First-principles data

Crystal	Space group	Method	Remark	Formation energy [eV/atom]	expt.
Zr5Al2B3	R-3m	DFT-r2SCAN	-	-0.41	-
TaV3Pt4	Fmm2	RPA@r2SCAN	-	-0.64	-
ScRh2PtB	P4/mmm	PET-OMat-S (machine-learned potential)	-	-0.79	-
AgZnAl	Imm2	DFT-r2SCAN	-	0.01	-
TiB3N4	Pm	PET-OMAD-S (machine-learned potential)	-	-1.10	-
Sc5Co2AgIn2	P4/mbm	DFT-r2SCAN	-	-0.31	-
K3Ho3ZrS8	R-3m	r2SCAN+rVV10	-	-2.13	-
SbTeO	I4/mmm	MACE-MPA-0 (machine-learned potential)	doubtful: it relaxed to a cell whose proportions differ from the given one's by over 8%	-0.66	-
Mg2Pb	Fm-3m	optB86b-vdW	-	-0.08	formation enthalpy -52.72 kJ/mol (antifluorite, 300 K)
Sr2ZrTiN4	P4/nmm	HSEsol	-	-1.53	-
Li2SnSe3	Cc	r2SCAN+rVV10	-	-0.94	-
AgAl4	I4/mmm	DFT-r2SCAN	-	0.01	-
Cd6ZnS2Se5	R3m	MS0	doubtful: it includes the strain energy of another functional's geometry	-0.63	-
CdHg2Te3	F222	DFT (LDA)	doubtful: it includes the strain energy of another functional's geometry	-0.07	-
NaTl2AlF6	R-3m	DFT-r2SCAN	-	-2.97	-
MgRh2Al	P4/mmm	DFT-PBEsol	-	-0.81	-
CrFe2Ir9	P4/mmm	DFT-r2SCAN	-	-0.14	-
orthorhombic LaTaO4	-	DFT-r2SCAN	-	-3.56	-
ordered Zr1.5Ti1.5Ir	R32	r2SCAN+rVV10	-	-0.50	-
Ga7P2N2Sb3	R3m	PET-OMat-S (machine-learned potential)	-	0.01	-
Ni6In2C	Fm-3m	DFT-HSE06	-	-0.12	-
ZrPtIn5	P4/mmm	DFT-r2SCAN	-	-0.37	-
Fe2Ni5Al	I4/mmm	DFT-r2SCAN	-	-0.24	-
Cs2ZnGe3S8	P2_1/c	vdW-DF3-opt2	it relaxed far from the starting structure	-0.77	-
Y4S4TeSe	C2/m	DFT (LDA)	-	-2.07	-
TiZn3Ga3	R-3m	DFT-r2SCAN	-	-0.22	-
Mg3WAs3	Cmcm	PET-MAD-S 1.6 (machine-learned potential)	-	-0.05	-
PbCdSe2	R3m	rVV10	-	-0.48	-
TiVO4(OH)	Pnma	r2SCAN+U+rVV10	-	-2.43	-
Pd2PtB	Pmmn	DFT-r2SCAN	-	-0.24	-
CsRb2PaS4	C2/m	r2SCAN+rVV10	-	-1.70	-
Hf2S3Te	P3m1	r2SCAN-L	doubtful: it includes the strain energy of another functional's geometry	-1.55	-